Computed values

Crystal, Space group, Method, Result
orthorhombic Pd₅Pt₂Zn, Pbam, DFT-r2SCAN, Im ε_inter at ħω = 0.5 eV 141; Im ε_inter at ħω = 0.75 eV 75; Im ε_inter at ħω = 1 eV 50; Im ε_inter at ħω = 1.25 eV 37; Im ε_inter at ħω = 1.5 eV 30; Im ε_inter at ħω = 2 eV 19
tetragonal LaPdSi₃, I4mm, DFT-r2SCAN, Im ε_inter at ħω = 3 eV 19; Im ε_inter at ħω = 5 eV 7.9
orthorhombic Pd₅AuGa₆, Cmmm, DFT-r2SCAN, Im ε_inter at ħω = 0.5 eV 36; Im ε_inter at ħω = 0.75 eV 29; Im ε_inter at ħω = 1 eV 26; Im ε_inter at ħω = 1.25 eV 22; Im ε_inter at ħω = 1.5 eV 14; Im ε_inter at ħω = 2 eV 13
tetragonal Y₂ScIn₃, P4/mmm, DFT-r2SCAN, Im ε_inter at ħω = 3 eV 12; Im ε_inter at ħω = 5 eV 7.2
tetragonal TaSb, P4/nmm, r2SCAN+rVV10, Im ε_inter at ħω = 0.5 eV 54; Im ε_inter at ħω = 0.75 eV 53; Im ε_inter at ħω = 1 eV 40; Im ε_inter at ħω = 1.25 eV 32; Im ε_inter at ħω = 1.5 eV 26; Im ε_inter at ħω = 2 eV 24
SrRh2Sb, R-3m, DFT-r2SCAN, Im ε_inter at ħω = 0.5 eV 20; Im ε_inter at ħω = 0.75 eV 33; Im ε_inter at ħω = 1 eV 29; Im ε_inter at ħω = 1.25 eV 15; Im ε_inter at ħω = 1.5 eV 11; Im ε_inter at ħω = 2 eV 11
tetragonal CaInBi₂, P4/mmm, r2SCAN+rVV10, Im ε_inter at ħω = 0.5 eV 71; Im ε_inter at ħω = 0.75 eV 56; Im ε_inter at ħω = 1 eV 53; Im ε_inter at ħω = 1.25 eV 39; Im ε_inter at ħω = 1.5 eV 21; Im ε_inter at ħω = 2 eV 13
rhombohedral Ca₂LaIr₉, R3̄m, DFT-r2SCAN, Im ε_inter at ħω = 0.5 eV 136; Im ε_inter at ħω = 0.75 eV 73; Im ε_inter at ħω = 1 eV 56; Im ε_inter at ħω = 1.25 eV 45; Im ε_inter at ħω = 1.5 eV 45; Im ε_inter at ħω = 2 eV 32
tetragonal SrAl₃Si, I4mm, DFT-r2SCAN, Im ε_inter at ħω = 0.5 eV 31; Im ε_inter at ħω = 0.75 eV 21; Im ε_inter at ħω = 1 eV 18; Im ε_inter at ħω = 1.25 eV 19; Im ε_inter at ħω = 1.5 eV 18; Im ε_inter at ħω = 2 eV 25
Ni4Zn, I4/m, DFT-r2SCAN, Im ε_inter at ħω = 3 eV 9.5; Im ε_inter at ħω = 5 eV 7.3
rock-salt LaTe, Fm-3m, r2SCAN+rVV10, Im ε_inter at ħω = 0.5 eV 5.0; Im ε_inter at ħω = 0.75 eV 2.3; Im ε_inter at ħω = 1 eV 2.1; Im ε_inter at ħω = 1.25 eV 2.7; Im ε_inter at ħω = 1.5 eV 2.5; Im ε_inter at ħω = 2 eV 4.1
rhombohedral CuAu₄Zn₂Al, R3̄m, DFT-r2SCAN, Im ε_inter at ħω = 0.5 eV 34; Im ε_inter at ħω = 0.75 eV 27; Im ε_inter at ħω = 1 eV 13; Im ε_inter at ħω = 1.25 eV 8.3; Im ε_inter at ħω = 1.5 eV 8.7; Im ε_inter at ħω = 2 eV 13
cubic HfRhPdCu, F4̄3m, DFT-r2SCAN, Im ε_inter at ħω = 3 eV 18; Im ε_inter at ħω = 5 eV 10
tetragonal BaIn₃Al, I4mm, DFT-r2SCAN, Im ε_inter at ħω = 3 eV 14; Im ε_inter at ħω = 5 eV 3.9
monoclinic Y₄CI₅, C2/m, r2SCAN+rVV10, Im ε_inter at ħω = 3 eV 2.5; Im ε_inter at ħω = 5 eV 5.0
orthorhombic Mg₃In₂Sn, Cmmm, DFT-r2SCAN, Im ε_inter at ħω = 0.5 eV 171; Im ε_inter at ħω = 0.75 eV 84; Im ε_inter at ħω = 1 eV 28; Im ε_inter at ħω = 1.25 eV 14; Im ε_inter at ħω = 1.5 eV 8.8; Im ε_inter at ħω = 2 eV 14
tetragonal Sr₂AgIn₇, P4̄m2, DFT-r2SCAN, Im ε_inter at ħω = 3 eV 14; Im ε_inter at ħω = 5 eV 3.7
tetragonal Ba₂Mg₄InGa₃, P4̄m2, DFT-r2SCAN, Im ε_inter at ħω = 3 eV 14; Im ε_inter at ħω = 5 eV 3.6
cubic ScRuIrGa, F4̄3m, DFT-r2SCAN, Im ε_inter at ħω = 3 eV 9.6; Im ε_inter at ħω = 5 eV 16
orthorhombic CaLaRhAu, Amm2, DFT-r2SCAN, Im ε_inter at ħω = 0.5 eV 41; Im ε_inter at ħω = 0.75 eV 17; Im ε_inter at ħω = 1 eV 24; Im ε_inter at ħω = 1.25 eV 31; Im ε_inter at ħω = 1.5 eV 23; Im ε_inter at ħω = 2 eV 19
orthorhombic ordered Hf₀.₅Zr₁.₅Si, Fmm2, DFT-r2SCAN, Im ε_inter at ħω = 3 eV 16; Im ε_inter at ħω = 5 eV 8.1
tetragonal UCuAsN, P4/nmm, DFT-r2SCAN, Im ε_inter at ħω = 0.5 eV 35; Im ε_inter at ħω = 0.75 eV 21; Im ε_inter at ħω = 1 eV 18; Im ε_inter at ħω = 1.25 eV 18; Im ε_inter at ħω = 1.5 eV 22; Im ε_inter at ħω = 2 eV 24
tetragonal Mg₂Au₂In, P4/mbm, DFT-r2SCAN, Im ε_inter at ħω = 3 eV 5.3; Im ε_inter at ħω = 5 eV 2.9
tetragonal VCo₃Ni₄, I4/mmm, DFT-r2SCAN, Im ε_inter at ħω = 0.5 eV 43; Im ε_inter at ħω = 0.75 eV 46; Im ε_inter at ħω = 1 eV 45; Im ε_inter at ħω = 1.25 eV 51; Im ε_inter at ħω = 1.5 eV 61; Im ε_inter at ħω = 2 eV 43
orthorhombic Sr₂IrB₁₀, Pbam, DFT-r2SCAN, Im ε_inter at ħω = 0.5 eV 21; Im ε_inter at ħω = 0.75 eV 10; Im ε_inter at ħω = 1 eV 7.0; Im ε_inter at ħω = 1.25 eV 6.0; Im ε_inter at ħω = 1.5 eV 4.5; Im ε_inter at ħω = 2 eV 9.6
monoclinic Ca₂NiGa₃, Cm, DFT-r2SCAN, Im ε_inter at ħω = 0.5 eV 64; Im ε_inter at ħω = 0.75 eV 44; Im ε_inter at ħω = 1 eV 37; Im ε_inter at ħω = 1.25 eV 18; Im ε_inter at ħω = 1.5 eV 21; Im ε_inter at ħω = 2 eV 20
monoclinic TiPt₈Zn₂, C2/m, DFT-r2SCAN, Im ε_inter at ħω = 3 eV 18; Im ε_inter at ħω = 5 eV 6.0
orthorhombic CaNi₅Zn₇, Imm2, DFT-r2SCAN, Im ε_inter at ħω = 0.5 eV 109; Im ε_inter at ħω = 0.75 eV 54; Im ε_inter at ħω = 1 eV 35; Im ε_inter at ħω = 1.25 eV 25; Im ε_inter at ħω = 1.5 eV 21; Im ε_inter at ħω = 2 eV 17
tetragonal AgHg₂GaSe₄, I4̄2m, r2SCAN+rVV10, Im ε_inter at ħω = 3 eV 5.0; Im ε_inter at ħω = 5 eV 6.8
orthorhombic Na₃AgGe, Cmcm, DFT-r2SCAN, Im ε_inter at ħω = 0.5 eV 1.1; Im ε_inter at ħω = 0.75 eV 1.4; Im ε_inter at ħω = 1 eV 5.6; Im ε_inter at ħω = 1.25 eV 20; Im ε_inter at ħω = 1.5 eV 28; Im ε_inter at ħω = 2 eV 20
monoclinic Y₃RhGa₃, C2/m, DFT-r2SCAN, Im ε_inter at ħω = 3 eV 9.4; Im ε_inter at ħω = 5 eV 8.3
orthorhombic SrSn, Cmcm, DFT-r2SCAN, Im ε_inter at ħω = 3 eV 14; Im ε_inter at ħω = 5 eV 5.5